At the r2SCAN+rVV10 level, a Rh(100)/PbSe(100) stack shows a minimum distance across the interface d_min of 2.39 angstrom.
According to DFT-PBEsol, tau4-FeAl₃Si₂ (Pbcn, no. 60) has a shear modulus G of 85 GPa and a Young's modulus (Y) of 207 GPa.
According to r2SCAN+rVV10, CuHg₂AlTe₄ (Pmn2₁, no. 31) has a copper phonon band centre of 121 cm-1, a mercury phonon band centre of 60 cm-1, an aluminum phonon band centre of 275 cm-1 and a tellurium phonon band centre of 112 cm-1.
At the r2SCAN+U level, Ga₂UBr₆ (P2₁/c, no. 14) shows an effective hole mass along a direction tilted 6° from the normal to the b–c plane of 1.8 m_e, a hole mass 6° off the c-axis of 7.8 m_e and a hole effective mass along b of 8.3 m_e.